Calculated properties

Q: What does HSE06 hybrid DFT give for tetragonal silver tetrafluoroaurate [I4/mcm, #140]?
A: The calculated min. direct gap is 2.76 eV, the calculated band gap in the presence of spin-orbit coupling is 2.66 eV and the calculated lowest direct energy gap with spin–orbit effects is 2.66 eV.

Q: What does r2SCAN meta-GGA give for hexagonal Al₂Fe₆B [P-62m, #189]?
A: The net spin moment is 1.61 μB/atom.

Task: estimate the HSE06 hybrid DFT result for monoclinic Sn₅Se₆ [C2/m, #12].
Answer: calculated energy band gap 0.00 eV

Task: estimate the PBEsol with spin–orbit coupling result for C15 V₂Ta [Fd-3m, #227].
Answer: electron–phonon coupling constant λ 0.67, Σλ_ν/λ for the three lowest phonon branches (ν = 1–3) 21 %, Tc 5.1 K, superconducting critical temperature Tc (anisotropic calculation) 5.6 K, McMillan Tc 5.6 K and Tc^AD 5.8 K
Experimentally, it has a superconducting temperature of 3.6 K (C-15).

Q: What does r2SCAN meta-GGA give for trigonal Ni₂HgS₃ [P-3m1, #164]?
A: The electronic density of states at the Fermi level N(EF) is 0.18 per eV per atom.

Task: estimate the r2SCAN meta-GGA result for monoclinic Al₃AgTl₂Si₃O₁₂ [Cc, #9] (temperature: 300).
Answer: phonon thermal conductivity along the c axis at room temperature from r2SCAN Boltzmann transport calculations 1.14 W/(m·K)

Task: estimate the r²SCAN+rVV10 result for monoclinic ordered K₀.₅Li₀.₅YGeS₃ [P2₁/m, #11].
Answer: modulus of elasticity in shear 19 GPa and tensile modulus 46 GPa

Task: estimate the r2SCAN meta-GGA result for orthorhombic Zn₁₅Li₁₇N₁₆ [Cmm2, #35].
Answer: net spin moment 0.00 μB/atom

Q: What does r2SCAN meta-GGA give for hexagonal AlTi₄SiN₂ [P-6m2, #187] (remark: metallic, and in good metals electrons carry most of the heat)?
A: The electronic thermal conductivity from the Wiedemann–Franz law at room temperature is 29 W/(m·K), the K/μ is 1.41, the longitudinal sound velocity vL is 8.78 km s⁻¹, the transverse elastic wave velocity vt is 5.30 km s⁻¹, the vm is 5.86 km s⁻¹, the θD is 749 K and the minimum phonon thermal conductivity is 2.0 W/(m·K).

Task: estimate the r2SCAN meta-GGA result for cubic IrRuVMg [F-43m, #216].
Answer: orbital-resolved DOS at EF for V 3d (eV⁻¹ per V atom) 0.18, orbital-resolved DOS at EF for Ru 4d (eV⁻¹ per Ru atom) 0.064 and orbital-resolved DOS at EF for Ir 5d (eV⁻¹ per Ir atom) 0.046

Q: What does r2SCAN meta-GGA give for ZnZrO3 [Pca21]?
A: The cell volume per atom is 11.5 A^3/atom.

Q: What does r²SCAN+rVV10 give for hexagonal GaY₆Sb₂ [P-62m, #189]?
A: The cell volume per atom is 27.7 A^3/atom.

Q: What does r²SCAN+U give for tetragonal ZrFeSr₂O₆ [P4/mmm, #123]?
A: The Fe atomic magnetic moment μ(Fe) is 3.43 Bohr magnetons.

Task: estimate the HSE06 hybrid DFT result for orthorhombic Al₃GaN₃P [Amm2, #38].
Answer: cell volume per atom 12.7 A^3/atom

Q: What does r²SCAN+rVV10 give for trigonal PbAs₄Te₇ [P-3m1, #164]?
A: The arsenic 4p occupation number per atom is 3.0, the centroid of the occupied As 4p PDOS (E_VBM = 0) is -4.12 eV, the tellurium 5s occupation number per atom is 1.9, the centroid of the occupied Te 5s PDOS (E_VBM = 0) is -11.08 eV, the tellurium 5p occupation number per atom is 4.1 and the centroid of the occupied Te 5p PDOS (E_VBM = 0) is -2.67 eV.

Q: What does r2SCAN meta-GGA give for monoclinic AgFeSc₃ [P2₁/m, #11]?
A: The cell volume per atom is 20.4 A^3/atom.

Task: estimate the PET-OMat-S (machine-learned potential) result for rhombohedral AlB₄Sb₅ [R3m, #160].
Answer: heat of formation 0.38 eV atom⁻¹

Task: estimate the r2SCAN meta-GGA result for tetragonal AlNb₂ [I4/mmm, #139].
Answer: density of states within about 0.2 eV of the Fermi energy 1.018 states/eV per atom and mean magnitude of the group velocity on the Fermi surface 2.825 10⁵ m/s

Q: What does HSE06 hybrid DFT give for the (110) monoclinic ordered MgSnAs₁.₅P₀.₅ surface [C2, #5] (terminated by a half layer of As over Mg, from the bulk band edges)?
A: The surface ionization energy is 4.82 eV.

Task: estimate the r²SCAN+U result for a neutral Ca vacancy in Ca3ZnCoO6 [C2/c] (site 4e at 0 0.12 0.25, Ca-rich).
Answer: E_f 9.12 eV

Q: What does r2SCAN meta-GGA give for monoclinic NdSr₂SbO₆ [P2₁/c, #14] (at T = 300 K)?
A: The phonon frequency below which 50% of the heat is carried is 56 cm^-1 and the phonon frequency below which 90% of the heat is carried is 183 cm^-1.

Task: estimate the HSE06 with spin–orbit coupling result for InAs₀.₇₅P₀.₂₅/GaSb grown on GaSb(001).
Answer: conduction band offset of GaSb with respect to InAs₀.₇₅P₀.₂₅ 0.757 eV, valence band offset of InAs₀.₇₅P₀.₂₅ with respect to GaSb -0.603 eV, calculated energy gap of InAs₀.₇₅P₀.₂₅ 0.435 eV and calculated energy gap of GaSb 0.589 eV

Task: estimate the r2SCAN meta-GGA result for the (001) tetragonal GaIr₂LaP surface [P4/nmm, #129] (terminated by P over 2 Ir and, on the other side, terminated by La over Ir).
Answer: mean surface excess energy per unit area 1.40 J/m² and mean surface stress (fxx + fyy)/2 (tension positive) 2.1 N/m

Task: estimate the r2SCAN meta-GGA result for tetragonal Cs₂GeI₄ [I4/mmm, #139].
Answer: Eg (r2SCAN, no SOC) 1.05 eV